CaPb4Se4S (space group No. 87); PBEsol; conventional cell volume (Z = 2): 547.5 Å³
barium silicide (space group No. 141); PBEsol; conventional cell volume: 294.7 Å³; number of atoms in the cell: 12
TiAl3O6 (space group No. 146); PBEsol; conventional cell volume (hexagonal axes): 272.0 Å³; number of atoms in the cell: 30
FeHfNS2 (space group No. 2); r2SCAN+rVV10; conventional cell volume: 471.6 Å³; number of atoms in the cell: 30
WMo (space group No. 65); PET-OMAD-S (machine-learned potential); conventional cell volume (4 atoms): 62.11 Å³
GaBSb2 (space group No. 187); LDA; conventional cell volume: 84.23 Å³; number of atoms in the cell: 4
HfZr5C4N2 (space group No. 12); r2SCAN; conventional cell volume: 303.9 Å³; number of formula units Z: 2
lead(II) metavanadate (space group No. 162); PBEsol; conventional cell volume (Z = 1): 112.5 Å³; volume per atom: 12.50 Å³
MnV3Cr3Ru (space group No. 47); r2SCAN (remark: doubtful: a missing or small moment may come from starting with too little spin, or none); conventional cell volume (8 atoms): 97.00 Å³
ScAg2 (space group I4/mmm); r2SCAN; conventional cell volume (6 atoms): 111.3 Å³
Li7SbTe2 (space group No. 139); r2SCAN+rVV10; conventional cell volume: 411.6 Å³; number of atoms in the cell: 20
PbCdO2 (space group Pmma); PBE+D3(BJ); conventional cell volume: 125.7 Å³; number of atoms in the cell: 8; volume per atom: 15.71 Å³
CsZnBiBr6 (space group No. 163); PET-MAD-S 1.6 (machine-learned potential); conventional cell volume: 714.6 Å³; number of formula units Z: 2
Sn3Te2 (space group P21/m); MACE-MPA-0 (machine-learned potential); conventional cell volume: 334.0 Å³; number of atoms in the cell: 10; volume per atom: 33.40 Å³
HfTiVMoO8 (space group No. 3); PBE; conventional cell volume: 149.7 Å³; number of formula units Z: 1
NiAgF4 (space group No. 65); SCAN+rVV10 (remark: doubtful: the cells may be in different spin or electronic states, so their differences needn't come from the stated change); conventional cell volume: 149.7 Å³; number of atoms in the cell: 12